Simulation summary

With DFT (r2SCAN), we obtain for Al4BaS7 [Pmn21] a refractive indices for light polarised (along a) of 2.134, a refractive indices for light polarised (along b) of 2.129 and a refractive indices for light polarised (along c) of 2.134. Calculations on PbRb2S8U3 [R3m] with r²SCAN+rVV10 yield an energy above hull of 90 meV/atom, a cohesive energy of 4.91 eV/atom, a density of 4.96 g/cm³ and a formation energy with spin-orbit coupling of -1.511 eV/atom.